Computed values

| Compound | Symmetry | Functional | Result |
|---|---|---|---|
| BaSi4O9 | Pbcm, orthorhombic | r²SCAN | magnetic moment 0.00 μB/formula unit |
| MnGeO3 | C2/c | r²SCAN+U | net magnetic moment 0.00 μB per formula unit |